First-principles data

According to DFT-HSE06, tetragonal CuCa3N2O (space group P4/mmm) has a stiffness matrix element C33 of 236.6 GPa, a stiffness matrix element C44 of 45.49 GPa, a Poisson's ratio νH in the Hill approximation of 0.293, a polycrystalline longitudinal sound velocity of 6.601 km s⁻¹, a transverse elastic wave velocity in the polycrystal of 3.573 km s⁻¹ and a Debye temperature derived from elastic moduli of 481.9 K. At the DFT-r2SCAN level, orthorhombic ZnIrRuY2 (space group Imm2) shows a calculated Eg of 0.00 eV. At the r2SCAN+U level, the orthorhombic V3SrO7 (110) surface (space group Pnma) (O termination above V) shows an occupied surface-state energy relative to the VBM of 0.23 eV, an energy of the lowest unoccupied surface state below the CBM of 0.59 eV and a half the trace of the surface stress tensor (tensile positive) of 0.1 N/m. According to DFT-r2SCAN, orthorhombic In3Zr2Hf (space group Cmmm) has a bulk resistivity times mean free path along the axis where the product is largest of 16.3 ×10⁻¹⁶ Ω m². At the DFT-r2SCAN level, hexagonal InHf4SiC2 (space group P-6m2) shows a volume of 16.5 A^3/atom. According to r2SCAN+rVV10, amorphous TiO2-doped Al2O3 (18.2 mol% TiO2) (remark: a learned potential made the glass) has a density ρ of 3.267 g/cc, an elastic modulus (E) of 158.102 GPa, an average cation coordination of 4.725, a mean bond distance of 1.826 Å and a formation energy E_f of -3.224 eV atom⁻¹. According to DFT-HSE06, the monoclinic MnNaF4 (10-1) surface (space group P21/c) (F termination above F and NaMn, from the bulk band edges) has a surface electron affinity of 4.73 eV. At the DFT-PBEsol level, monoclinic Pd2WHfZr4Si8 (space group Cm) shows a formation energy of -0.64 eV atom⁻¹. At the r2SCAN+rVV10 level, Fm-3m Al(111) on Fm-3m ZrC(100) shows a W_sep of 2.15 J/m^2, a shortest nearest-neighbor distance across the interface of 2.05 Å and a contact potential difference Φ(Al) − Φ(ZrC) of -0.0492 eV. At the DFT-r2SCAN level, orthorhombic CmSb3O9 (space group Cmcm) shows a distance to the convex hull of 0.0 meV/atom, a crystal binding energy relative to isolated atoms of 4.78 eV atom⁻¹, a density ρ of 7.43 g/cc, a total moment μ_tot of 0.00 μB per formula unit and a formation enthalpy with spin-orbit coupling of -1.917 eV atom⁻¹. According to DFT (LDA), tetragonal PbMgSeS (space group I41md) (remark: doubtful: it includes the strain energy of another functional's geometry) has a formation energy of -0.90 eV atom⁻¹. At the DFT-r2SCAN level, MgZr4O9 (space group I-4) shows a magnetic moment per atom of 0.00 Bohr magnetons per atom. At the r2SCAN+rVV10 with HSE06 band edges level, Fm-3m CaF2(110) on P4/nmm BiOCl(001), fit 2 shows an Ev(CaF2) - Ev(BiOCl) of -0.734 eV and an Ec(CaF2) - Ec(BiOCl) of 5.40 eV. At the r2SCAN+U level, MgV2O2(PO4)2 (space group P1) shows a saturation magnetization of 0.14 T. According to r2SCAN+U, tetragonal Fe2Cu2La2Ba2O11 (space group P4mm) has a magnetic moment per atom of 0.32 Bohr magnetons per atom. According to vdW-DF-cx, triclinic C18H10Cl2 (space group P-1) has a calculated Eg of 1.20 eV.